Computed values

Within r²SCAN+U, marinite Li2CoS2O8 is found to have a vibrational contribution to the free energy at 50 K of 93 meV/atom, a vibrational contribution to the free energy at 100 K of 92 meV/atom, a vibrational contribution to the free energy at 200 K of 84 meV/atom, a vibrational contribution to the free energy at 298 K of 71 meV/atom, a vibrational contribution to the free energy at 600 K of -2 meV/atom and a vibrational contribution to the free energy at 1000 K of -149 meV/atom.

LaAlO3 [Cmcm] was studied in r²SCAN, where its vibrational contribution to the free energy at 50 K equals 71 meV/atom, its vibrational contribution to the free energy at 100 K equals 70 meV/atom, its vibrational contribution to the free energy at 200 K equals 61 meV/atom, its vibrational contribution to the free energy at 298 K equals 44 meV/atom, its vibrational contribution to the free energy at 600 K equals -41 meV/atom and its vibrational contribution to the free energy at 1000 K equals -208 meV/atom.

OsLa2LiO6 [P2_1/c] was studied in r²SCAN, where its vibrational contribution to the free energy at 50 K equals 59 meV/atom, its vibrational contribution to the free energy at 100 K equals 57 meV/atom, its vibrational contribution to the free energy at 200 K equals 46 meV/atom, its vibrational contribution to the free energy at 298 K equals 28 meV/atom, its vibrational contribution to the free energy at 600 K equals -67 meV/atom and its vibrational contribution to the free energy at 1000 K equals -250 meV/atom.

Within r²SCAN, BaZnBO3F [P-6] is found to have a vibrational contribution to the free energy at 50 K of 75 meV/atom, a vibrational contribution to the free energy at 100 K of 73 meV/atom, a vibrational contribution to the free energy at 200 K of 60 meV/atom, a vibrational contribution to the free energy at 298 K of 40 meV/atom, a vibrational contribution to the free energy at 600 K of -56 meV/atom and a vibrational contribution to the free energy at 1000 K of -237 meV/atom.

Within r²SCAN, ZnAgTlF6 [P-31c] is found to have a vibrational contribution to the free energy at 50 K of 39 meV/atom, a vibrational contribution to the free energy at 100 K of 35 meV/atom, a vibrational contribution to the free energy at 200 K of 16 meV/atom, a vibrational contribution to the free energy at 298 K of -12 meV/atom, a vibrational contribution to the free energy at 600 K of -140 meV/atom and a vibrational contribution to the free energy at 1000 K of -368 meV/atom.

Within r²SCAN, ordered Mg0.5Zn0.5O [I-42d] is found to have a vibrational contribution to the free energy at 50 K of 67 meV/atom, a vibrational contribution to the free energy at 100 K of 66 meV/atom, a vibrational contribution to the free energy at 200 K of 58 meV/atom, a vibrational contribution to the free energy at 298 K of 43 meV/atom, a vibrational contribution to the free energy at 600 K of -40 meV/atom and a vibrational contribution to the free energy at 1000 K of -205 meV/atom.

Within r²SCAN, LaSeF [P-6m2] is found to have a vibrational contribution to the free energy at 50 K of 32 meV/atom, a vibrational contribution to the free energy at 100 K of 28 meV/atom, a vibrational contribution to the free energy at 200 K of 9 meV/atom, a vibrational contribution to the free energy at 298 K of -21 meV/atom, a vibrational contribution to the free energy at 600 K of -155 meV/atom and a vibrational contribution to the free energy at 1000 K of -392 meV/atom.

Cr2MnNa2Se6 [C2/m] was studied in r²SCAN, where its vibrational contribution to the free energy at 50 K equals 30 meV/atom, its vibrational contribution to the free energy at 100 K equals 26 meV/atom, its vibrational contribution to the free energy at 200 K equals 7 meV/atom, its vibrational contribution to the free energy at 298 K equals -22 meV/atom, its vibrational contribution to the free energy at 600 K equals -157 meV/atom and its vibrational contribution to the free energy at 1000 K equals -395 meV/atom.

Within r²SCAN, BeIn2S4 [I-42m] is found to have a vibrational contribution to the free energy at 50 K of 46 meV/atom, a vibrational contribution to the free energy at 100 K of 43 meV/atom, a vibrational contribution to the free energy at 200 K of 27 meV/atom, a vibrational contribution to the free energy at 298 K of 3 meV/atom, a vibrational contribution to the free energy at 600 K of -112 meV/atom and a vibrational contribution to the free energy at 1000 K of -322 meV/atom.

Within r²SCAN+U, layered LiCrO2 [R-3m] is found to have a vibrational contribution to the free energy at 50 K of 75 meV/atom, a vibrational contribution to the free energy at 100 K of 74 meV/atom, a vibrational contribution to the free energy at 200 K of 69 meV/atom, a vibrational contribution to the free energy at 298 K of 58 meV/atom, a vibrational contribution to the free energy at 600 K of -11 meV/atom and a vibrational contribution to the free energy at 1000 K of -157 meV/atom.

Ni3P [I-4] was studied in r²SCAN, where its vibrational contribution to the free energy at 50 K equals 42 meV/atom, its vibrational contribution to the free energy at 100 K equals 40 meV/atom, its vibrational contribution to the free energy at 200 K equals 27 meV/atom, its vibrational contribution to the free energy at 298 K equals 4 meV/atom, its vibrational contribution to the free energy at 600 K equals -107 meV/atom and its vibrational contribution to the free energy at 1000 K equals -314 meV/atom.

Within r²SCAN, AgSCN [C2/c] is found to have a vibrational contribution to the free energy at 50 K of 73 meV/atom, a vibrational contribution to the free energy at 100 K of 68 meV/atom, a vibrational contribution to the free energy at 200 K of 47 meV/atom, a vibrational contribution to the free energy at 298 K of 18 meV/atom, a vibrational contribution to the free energy at 600 K of -108 meV/atom and a vibrational contribution to the free energy at 1000 K of -328 meV/atom.

Within r²SCAN+U, CrZnP2O7 [P-1] is found to have a vibrational contribution to the free energy at 50 K of 90 meV/atom, a vibrational contribution to the free energy at 100 K of 89 meV/atom, a vibrational contribution to the free energy at 200 K of 81 meV/atom, a vibrational contribution to the free energy at 298 K of 66 meV/atom, a vibrational contribution to the free energy at 600 K of -9 meV/atom and a vibrational contribution to the free energy at 1000 K of -161 meV/atom.

Ir2S3 [R-3c] was studied in r²SCAN, where its vibrational contribution to the free energy at 50 K equals 51 meV/atom, its vibrational contribution to the free energy at 100 K equals 50 meV/atom, its vibrational contribution to the free energy at 200 K equals 39 meV/atom, its vibrational contribution to the free energy at 298 K equals 19 meV/atom, its vibrational contribution to the free energy at 600 K equals -80 meV/atom and its vibrational contribution to the free energy at 1000 K equals -268 meV/atom.

Within r²SCAN+U, CoBa2B6O12 [R-3] is found to have a vibrational contribution to the free energy at 50 K of 107 meV/atom, a vibrational contribution to the free energy at 100 K of 105 meV/atom, a vibrational contribution to the free energy at 200 K of 97 meV/atom, a vibrational contribution to the free energy at 298 K of 83 meV/atom, a vibrational contribution to the free energy at 600 K of 11 meV/atom and a vibrational contribution to the free energy at 1000 K of -134 meV/atom.

Within r²SCAN+rVV10, In4GeSb2Te [I-42m] is found to have a vibrational contribution to the free energy at 50 K of 21 meV/atom, a vibrational contribution to the free energy at 100 K of 13 meV/atom, a vibrational contribution to the free energy at 200 K of -15 meV/atom, a vibrational contribution to the free energy at 298 K of -55 meV/atom, a vibrational contribution to the free energy at 600 K of -221 meV/atom and a vibrational contribution to the free energy at 1000 K of -500 meV/atom.

Mo2CaO4 [Pmmn] was studied in r²SCAN+U, where its vibrational contribution to the free energy at 50 K equals 63 meV/atom, its vibrational contribution to the free energy at 100 K equals 62 meV/atom, its vibrational contribution to the free energy at 200 K equals 54 meV/atom, its vibrational contribution to the free energy at 298 K equals 38 meV/atom, its vibrational contribution to the free energy at 600 K equals -47 meV/atom and its vibrational contribution to the free energy at 1000 K equals -216 meV/atom.

SnCaN2 [R-3m] was studied in r²SCAN, where its vibrational contribution to the free energy at 50 K equals 61 meV/atom, its vibrational contribution to the free energy at 100 K equals 60 meV/atom, its vibrational contribution to the free energy at 200 K equals 52 meV/atom, its vibrational contribution to the free energy at 298 K equals 36 meV/atom, its vibrational contribution to the free energy at 600 K equals -50 meV/atom and its vibrational contribution to the free energy at 1000 K equals -221 meV/atom.

Cs2SiS3 [C2/m] was studied in r²SCAN+rVV10, where its vibrational contribution to the free energy at 50 K equals 34 meV/atom, its vibrational contribution to the free energy at 100 K equals 28 meV/atom, its vibrational contribution to the free energy at 200 K equals 3 meV/atom, its vibrational contribution to the free energy at 298 K equals -32 meV/atom, its vibrational contribution to the free energy at 600 K equals -179 meV/atom and its vibrational contribution to the free energy at 1000 K equals -434 meV/atom.

Within r²SCAN, Al12CaSi4O27 [P-3] is found to have a vibrational contribution to the free energy at 50 K of 95 meV/atom, a vibrational contribution to the free energy at 100 K of 95 meV/atom, a vibrational contribution to the free energy at 200 K of 91 meV/atom, a vibrational contribution to the free energy at 298 K of 83 meV/atom, a vibrational contribution to the free energy at 600 K of 27 meV/atom and a vibrational contribution to the free energy at 1000 K of -99 meV/atom.

RuSrF6 [C2] was studied in r²SCAN, where its vibrational contribution to the free energy at 50 K equals 50 meV/atom, its vibrational contribution to the free energy at 100 K equals 47 meV/atom, its vibrational contribution to the free energy at 200 K equals 32 meV/atom, its vibrational contribution to the free energy at 298 K equals 9 meV/atom, its vibrational contribution to the free energy at 600 K equals -103 meV/atom and its vibrational contribution to the free energy at 1000 K equals -308 meV/atom.

Al9Co3Y2 [Cmcm] was studied in r²SCAN, where its vibrational contribution to the free energy at 50 K equals 46 meV/atom, its vibrational contribution to the free energy at 100 K equals 45 meV/atom, its vibrational contribution to the free energy at 200 K equals 34 meV/atom, its vibrational contribution to the free energy at 298 K equals 14 meV/atom, its vibrational contribution to the free energy at 600 K equals -88 meV/atom and its vibrational contribution to the free energy at 1000 K equals -282 meV/atom.

RuLaSi2 [P2_1/m] was studied in r²SCAN, where its vibrational contribution to the free energy at 50 K equals 40 meV/atom, its vibrational contribution to the free energy at 100 K equals 38 meV/atom, its vibrational contribution to the free energy at 200 K equals 23 meV/atom, its vibrational contribution to the free energy at 298 K equals -1 meV/atom, its vibrational contribution to the free energy at 600 K equals -117 meV/atom and its vibrational contribution to the free energy at 1000 K equals -330 meV/atom.

Al2Ba3Si2 [Immm] was studied in r²SCAN, where its vibrational contribution to the free energy at 50 K equals 28 meV/atom, its vibrational contribution to the free energy at 100 K equals 23 meV/atom, its vibrational contribution to the free energy at 200 K equals 0.0 meV/atom, its vibrational contribution to the free energy at 298 K equals -34 meV/atom, its vibrational contribution to the free energy at 600 K equals -181 meV/atom and its vibrational contribution to the free energy at 1000 K equals -434 meV/atom.